crystal  symmetry  case  experiment  method  remark  result
Mg3ZnTe4  P-43m  holes  -  HSE06 + spin-orbit coupling  -  thermoelectric power at 300 K and a carrier density of 1e+18 cm⁻³ 521 μV K⁻¹; thermoelectric power at 300 K and a carrier density of 1e+19 cm⁻³ 325 μV K⁻¹; thermoelectric power at 300 K and a carrier density of 1e+20 cm⁻³ 146 μV K⁻¹; thermoelectric power at 300 K and a carrier density of 1e+21 cm⁻³ 43 μV K⁻¹
ordered Cd₀.₄Zn₀.₆Te  I4̄m2  -  -  BLYP  doubtful: it includes the strain energy of another functional's geometry  E_form -0.51 eV atom⁻¹
pyrochlore terbium ruthenate  -  neutral missing Tb atom, at the Tb-rich extreme  -  r²SCAN  -  unrelaxed formation energy E_f 11.75 eV; change in total magnetic moment excluding 4f moments 2.9 μB
Ti₂GaC  R3m  -  -  HISS+SOC  -  calculated bandgap 0.00 eV
V2CuZn  Pmma  -  -  r²SCAN  -  first-neighbor distance r(Cu–Zn) 2.51 Å; closest V–V contact distance 2.51 Å
cadmium monosulfide (CdS)  R3m  -  CdS (phase not stated): band gap = 2.42 eV (direct, bulk)  DD-RSH-CAM  -  calculated bandgap 2.69 eV
CuAlCr₄S₈  F4̄3m  -  -  r²SCAN  -  average Bader charge of Cu 0.59 e; average Bader charge of Al 2.34 e; average Bader charge of Cr 1.41 e; average Bader charge of S -1.07 e
Y3GeTe2  C2/m  -  -  BLYP  -  electronic DOS in a window of about ±0.4 eV centered on the Fermi energy 0.367 states/eV per atom
ZnSiS3  R-3  -  -  GGA-PBEsol  -  elastic stiffness constant C33 26.38 GPa; elastic stiffness constant C44 4.42 GPa; isotropic Poisson ratio (VRH) 0.293
Sr₃Sc₂HfAs₆  C2/m  -  -  r2SCAN+rVV10  -  worst-axis ρ_0λ 40.4 ×10⁻¹⁶ Ω m²
ScWN₃  P2₁/m  -  -  r²SCAN  -  RMS atomic displacement (Sc, a axis, 298 K) 0.069 Å; u_rms(Sc) along b at 298 K 0.069 Å; root-mean-square displacement of scandium along the c axis at 298 K 0.070 Å; RMS atomic displacement (W, a axis, 298 K) 0.058 Å; u_rms(W) along b at 298 K 0.053 Å; root-mean-square displacement of tungsten along the c axis at 298 K 0.058 Å
SrCoGe2O6  C2/c  -  -  r2SCAN+U  -  atomic volume 12.6 Å^3/atom
half-Heusler ErAuSn  F4̄3m  at 600 kelvin  -  r²SCAN  -  lattice thermal conductivity (k_L) 3.5 W m⁻¹ K⁻¹; phonon thermal conductivity of the isotopically pure crystal 3.6 W m⁻¹ K⁻¹; κ_lat (grain size 100 nm) 2.4 W m⁻¹ K⁻¹; lattice component of thermal diffusivity 2.1 mm²/s; heat capacity at constant volume (C_v) 1.69 MJ/(m³ K); specific-heat-weighted anharmonic phonon linewidth in percent of frequency 1.6
monolayer MoS2 on Fe(110)  -  -  -  r2SCAN+rVV10  -  unrelaxed interfacial cleavage energy 1.62 J/m^2; monolayer–substrate separation 2.13 Å; contact work function 4.97 eV; vacuum level (VL) shift due to the added sheet -0.0591 eV
MgLa₂SiO₆  R3̄  -  -  LDA (VWN)  -  calculated direct gap E_g,dir 4.042 eV
EuNi₂Cu₃  P6/mmm  -  -  r²SCAN  -  Eu 5d partial density of states at the Fermi level per eV per Eu atom 0.33; Eu 4f partial density of states at the Fermi level per eV per Eu atom 2.64; Ni 3d partial density of states at the Fermi level per eV per Ni atom 0.78; Cu 3d partial density of states at the Fermi level per eV per Cu atom 0.10
wurtzite gallium monoarsenide  -  Ga interstitial  -  r2SCAN with HSE06 band edges  further charges may be stable  (+1/0) charge transition level above the VBM 1.34 eV; (+1/0) charge transition level below the CBM 0.01 eV
Na₃Ga₃GeO₈  R3̄m  -  -  HSE  -  calculated smallest direct band-gap energy E_g,dir 5.29 eV; calculated band-gap energy (incl. SOC) 5.19 eV
C4H8CaO10P2  P2/c  -  -  r2SCAN+rVV10  has imaginary modes  most negative vibrational frequency of the lattice -31 cm-1; phonon cut-off frequency ν_max 3134 cm-1
CsHoCoSe₃  Cmcm  -  -  r2SCAN+rVV10  -  electron effective mass 2.80 m_e
ZrTi₂Co₃(111) surface  P4/mmm  -  -  r²SCAN  -  surface energy γ 2.30 J/m^2
ScMgZnAl  Pmmm  -  -  r²SCAN  -  E_form -0.30 eV atom⁻¹
K4Y3BiO8  R-3m  -  -  r²SCAN  -  first-neighbor distance r(Y–O) 2.31 Å; first-neighbor distance r(Bi–O) 2.40 Å; first-neighbor distance r(K–O) 2.73 Å
BaCuOsO₆  C2  -  -  r²SCAN  -  first-neighbor distance r(Os–O) 1.79 Å; first-neighbor distance r(Cu–O) 1.88 Å; first-neighbor distance r(Ba–O) 2.65 Å